At the PBEsol+DMFT level, Fe6InSi (P-6m2) shows a Sommerfeld coefficient of 197.84 mJ/(mol K²).
According to r²SCAN+rVV10, AgCu2PdCl6 (R-3) has an energy above the ground-state hull of 47 meV atom⁻¹, a cohesive energy Ec of 3.05 eV/atom, a total DOS at the Fermi energy of 0.36 per eV per atom, a bare Sommerfeld coefficient of 8.4 mJ/(mol K²) and a D_calc of 4.42 g/cm³.
According to r²SCAN, TiNb(PO4)3 (R3c) has an isochoric heat capacity CV at T = 50 K of 41 J/(mol K), an isochoric heat capacity CV at T = 100 K of 105 J/(mol K), an isochoric heat capacity CV at T = 200 K of 207 J/(mol K), an isochoric heat capacity CV at T = 298 K of 270 J/(mol K), an isochoric heat capacity CV at T = 600 K of 364 J/(mol K) and an isochoric heat capacity CV at T = 1000 K of 400 J/(mol K).
At the r²SCAN, harmonic, at constant volume level, PbBAsO5 (P31) (element: Pb) shows a lattice specific heat at 298 K in the harmonic approximation (r2SCAN) of 134.4 J/(mol K).
According to r²SCAN+rVV10, CdIn4Br6 (P4/mnc) has an isochoric heat capacity CV at T = 50 K of 191 J/(mol K), an isochoric heat capacity CV at T = 100 K of 246 J/(mol K), an isochoric heat capacity CV at T = 200 K of 267 J/(mol K), an isochoric heat capacity CV at T = 298 K of 271 J/(mol K), an isochoric heat capacity CV at T = 600 K of 274 J/(mol K) and an isochoric heat capacity CV at T = 1000 K of 274 J/(mol K).
At the PET-MAD, harmonic, at constant volume, on a structure that the potential relaxed and DFT didn't level, ZrOSe (R-3m) shows a lattice specific heat Cv at 298 K (harmonic phonons, ML potential) of 64.8 J/(mol K).
At the r²SCAN level, Sr2AuIn7 (P-4m2) shows an energy above the ground-state hull of 42 meV atom⁻¹, a cohesive energy Ec of 2.83 eV/atom, a total DOS at the Fermi energy of 0.25 per eV per atom, a bare Sommerfeld coefficient of 6.0 mJ/(mol K²), a D_calc of 7.03 g/cm³ and a formation energy per atom including spin-orbit coupling of -0.453 eV/atom.
At the r²SCAN level, Ba8Ni2Cu (C2/m) shows an energy above the ground-state hull of 104 meV atom⁻¹, a cohesive energy Ec of 2.59 eV/atom, a total DOS at the Fermi energy of 0.65 per eV per atom, a bare Sommerfeld coefficient of 16.9 mJ/(mol K²) and a D_calc of 4.04 g/cm³.
At the r²SCAN, harmonic level, BeF2 (I41/a) shows a band-edge frequency ratio f_upper/f_lower of the first phononic bandgap calculated with r2SCAN (1 if no gap exists) of 1.04, a zero-point energy EZP from r2SCAN phonons of 86.0 meV atom⁻¹ and a harmonic vibrational entropy at 298 K from r2SCAN of 54.3 J/(mol K). In experiments on BeF2 (phase not stated), the standard entropy is 53.4 J/(mol K) (298 K).
According to PBEsol+DMFT, NbWB2 (Amm2) has a Sommerfeld coefficient of 3.920 mJ/(mol K²).
At the r²SCAN level, epsilon-Ni3N shows an isochoric heat capacity CV at T = 50 K of 14.8 J/(mol K), an isochoric heat capacity CV at T = 100 K of 43.6 J/(mol K), an isochoric heat capacity CV at T = 200 K of 71.2 J/(mol K), an isochoric heat capacity CV at T = 298 K of 83.2 J/(mol K), an isochoric heat capacity CV at T = 600 K of 94.8 J/(mol K) and an isochoric heat capacity CV at T = 1000 K of 98.0 J/(mol K).
At the r²SCAN level, Hf2CuZn16 (R3m) shows an energy above the ground-state hull of 23 meV atom⁻¹, a cohesive energy Ec of 2.25 eV/atom, a total DOS at the Fermi energy of 0.20 per eV per atom, a bare Sommerfeld coefficient of 9.1 mJ/(mol K²), a D_calc of 8.89 g/cm³ and a formation energy per atom including spin-orbit coupling of -0.131 eV/atom.
According to PBEsol+DMFT, Mg3Sc4Ru (P4/mmm) has a Sommerfeld coefficient of 13.928 mJ/(mol K²).
At the PBEsol+DMFT level, the (0001) face of CoNi (R-3m) (thickness t = 8.0 Å) shows a Sommerfeld coefficient of 46.18 mJ/(mol K²).
At the r²SCAN level, LaAg2Al (P63/mmc) shows an energy above the ground-state hull of 73 meV atom⁻¹, a cohesive energy Ec of 3.61 eV/atom, a total DOS at the Fermi energy of 1.01 per eV per atom, a bare Sommerfeld coefficient of 9.56 mJ/(mol K²) and a D_calc of 6.88 g/cm³.
According to r²SCAN, ZrTi2B6 (P6/mmm) has an energy above the ground-state hull of 39 meV atom⁻¹, a cohesive energy Ec of 6.86 eV/atom, a total DOS at the Fermi energy of 0.11 per eV per atom, a bare Sommerfeld coefficient of 2.34 mJ/(mol K²) and a D_calc of 5.07 g/cm³.
According to PBEsol+DMFT, Ca3Cu2O5 (Immm) (remark: doubtful: the run may have ended in a false, metastable or unconverged electronic or spin state) has a Sommerfeld coefficient of 31.32 mJ/(mol K²).
According to PBEsol+DMFT, TiFe2Al (P4/mmm) (-2.25% biaxial strain in the (100) plane, other dimensions held) has a Sommerfeld coefficient of 15.180 mJ/(mol K²).
According to PBEsol+DMFT, a (100) film of NiHfAs2 (about 10 Å thick (on the ordered crystal's own axes)) has a Sommerfeld coefficient of 5.920 mJ/(mol K²).
According to r²SCAN, Ca3Co4Ga2 (C2/m) has an energy above the ground-state hull of 128 meV atom⁻¹, a cohesive energy Ec of 3.55 eV/atom, a total DOS at the Fermi energy of 0.36 per eV per atom, a bare Sommerfeld coefficient of 7.65 mJ/(mol K²) and a D_calc of 4.84 g/cm³.
At the a learned potential, quasi-harmonic to first order, at constant pressure, without any electrons' part, on a structure that the potential relaxed and DFT didn't level, Al2GeTe (I-42d) shows a heat capacity at constant pressure at 300 K by a learned potential of 90.4 J/(mol K).
At the r²SCAN+U level, Ni3V(PO4)4 (Pm) shows an energy above the ground-state hull of 107 meV atom⁻¹, a total DOS at the Fermi energy of 0.07 per eV per atom, a bare Sommerfeld coefficient of 3.8 mJ/(mol K²) and a D_calc of 3.83 g/cm³.
According to r²SCAN, CaLaIrCu (Amm2) has an energy above the ground-state hull of 4 meV atom⁻¹, a cohesive energy Ec of 4.71 eV/atom, a total DOS at the Fermi energy of 0.52 per eV per atom, a bare Sommerfeld coefficient of 4.96 mJ/(mol K²), a D_calc of 7.67 g/cm³ and a formation energy per atom including spin-orbit coupling of -0.431 eV/atom.
At the r²SCAN level, fct CoPt shows an energy above the ground-state hull of 3 meV atom⁻¹, a cohesive energy Ec of 5.34 eV/atom, a total DOS at the Fermi energy of 0.70 per eV per atom, a bare Sommerfeld coefficient of 3.32 mJ/(mol K²), a D_calc of 15.79 g/cm³ and a formation energy per atom including spin-orbit coupling of -0.126 eV/atom. Experimentally, CoPt (phase not stated) has a density of 15.7 g/cm³ (X-ray density).
At the r²SCAN level, Pd3In2Sb (Cmcm) shows an energy above the ground-state hull of 23 meV atom⁻¹, a cohesive energy Ec of 3.78 eV/atom, a total DOS at the Fermi energy of 0.43 per eV per atom, a bare Sommerfeld coefficient of 6.06 mJ/(mol K²), a D_calc of 9.18 g/cm³ and a formation energy per atom including spin-orbit coupling of -0.505 eV/atom.
At the PBEsol+DMFT level, Ni4N (Pm-3m) (+2.4% biaxial strain in the (001) plane) shows a Sommerfeld coefficient of 28.945 mJ/(mol K²).
According to r²SCAN, harmonic, LiVO3 (R3c) has a band-edge frequency ratio f_upper/f_lower of the first phononic bandgap calculated with r2SCAN (1 if no gap exists) of 1.28, a zero-point energy EZP from r2SCAN phonons of 76.6 meV atom⁻¹ and a harmonic vibrational entropy at 298 K from r2SCAN of 77.5 J/(mol K).
According to PET-MAD, harmonic, on a structure that the potential relaxed and DFT didn't, La2MgPtSe5 (P21) has an ω_upper/ω_lower of the lowest phonon gap (MLIP, 1 if none) of 1.05, a zero-point energy from a machine-learned potential of 24.3 meV atom⁻¹ and a vibrational entropy at 298 K by a learned potential of 362.7 J/(mol K).
At the r²SCAN level, Pa2MoSi2 (P4/mbm) shows an energy above the ground-state hull of 42 meV atom⁻¹, a cohesive energy Ec of 6.05 eV/atom, a total DOS at the Fermi energy of 0.89 per eV per atom, a bare Sommerfeld coefficient of 10.50 mJ/(mol K²), a D_calc of 10.45 g/cm³ and a formation energy per atom including spin-orbit coupling of -0.539 eV/atom.
At the PBEsol+DMFT level, Ca2FeCo3Si2P2 (C2) shows a Sommerfeld coefficient of 17.86 mJ/(mol K²).
According to r²SCAN, harmonic, La3MgO (Pm-3m) has a band-edge frequency ratio f_upper/f_lower of the first phononic bandgap calculated with r2SCAN (1 if no gap exists) of 1.12, a zero-point energy EZP from r2SCAN phonons of 27.6 meV atom⁻¹, a harmonic vibrational entropy at 298 K from r2SCAN of 192.5 J/(mol K) and an octahedral rotation mode frequency (r2SCAN, negative means imaginary) of 32 cm⁻¹.
At the r²SCAN, harmonic, at constant volume level, AgIn2SbTe2 (I-4m2) shows a lattice specific heat at 298 K in the harmonic approximation (r2SCAN) of 145.8 J/(mol K).